{"formula": "Al7Ba2CdIr2", "sg": "P2/m, no. 10", "xc": "PET-MAD-S 1.6 (machine-learned potential)", "conventional cell volume (12 atoms) [Å³]": 264.9}
{"formula": "CsPbF3 (cesium lead fluoride)", "sg": "R3c, no. 161", "xc": "HSE06+D3", "conventional cell volume (hexagonal axes) [Å³]": 652.8, "number of atoms in the cell": 30, "volume per atom [Å³]": 21.76}
{"formula": "CoHfSi", "sg": "Pnma, no. 62", "xc": "DFT (r2SCAN)", "conventional cell volume [Å³]": 172.0, "number of atoms in the cell": 12}
{"formula": "Co2Ge4Nb3", "sg": "C2/m, no. 12", "xc": "PET-OMat-S (machine-learned potential)", "conventional cell volume [Å³]": 276.9, "number of formula units Z": 2, "volume per atom [Å³]": 15.39}
{"formula": "Ba2In2Se5", "sg": "Pbca, no. 61", "xc": "revPBE+D3", "conventional cell volume [Å³]": 2161, "number of atoms in the cell": 72}
{"formula": "Cd2Hg2STe3", "sg": "Pmmm, no. 47", "xc": "DFT (PBEsol)", "conventional cell volume [Å³]": 202.5, "number of atoms in the cell": 8}
{"formula": "Ag2AsK2PRb2", "sg": "Pm, no. 6", "xc": "r2SCAN+rVV10", "conventional cell volume [Å³]": 237.5, "number of atoms in the cell": 8}
{"formula": "ClN3Pa2", "sg": "C2/m, no. 12", "xc": "r2SCAN+rVV10", "conventional cell volume [Å³]": 414.5, "number of atoms in the cell": 24}
{"formula": "N2TaZr", "sg": "P-6m2, no. 187", "xc": "DFT-LDA", "conventional cell volume (4 atoms) [Å³]": 43.52}
{"formula": "ReS5TeW2", "sg": "Cm, no. 8", "xc": "rVV10", "conventional cell volume (Z = 2) [Å³]": 360.8}
{"formula": "Cd2LaO6Sb", "sg": "R-3, no. 148", "xc": "MACE-MPA-0 (machine-learned potential)", "conventional cell volume (hexagonal axes, Z = 3) [Å³]": 437.2}
{"formula": "AlInN7Sc5", "sg": "R3m, no. 160", "xc": "PET-OMat-S+D3(BJ) (machine-learned potential)", "conventional cell volume (hexagonal axes, Z = 3) [Å³]": 462.4}
{"formula": "Be2CaP2", "sg": "P-3m1, no. 164", "xc": "PET-OMat-S (machine-learned potential)", "conventional cell volume [Å³]": 80.32, "number of formula units Z": 1, "volume per atom [Å³]": 16.06}
{"formula": "Ca2S5O", "sg": "C2", "xc": "hybrid DFT (HSE06)", "conventional cell volume (Z = 2) [Å³]": 350.1, "volume per atom [Å³]": 21.88}
{"formula": "ScY2LuO6", "sg": "P3m1", "xc": "MACE-MPA-0 (machine-learned potential)", "conventional cell volume [Å³]": 129.6, "number of formula units Z": 1}
{"formula": "Ca4Tl3H2", "sg": "I4/mmm", "xc": "r2SCAN+rVV10", "conventional cell volume [Å³]": 414.4, "number of atoms in the cell": 18}